Computed values

Crystal, Space group, Method, Magnetic moment [μB per formula unit]
Rb2GaAlH4, Pmma, r²SCAN, 0.00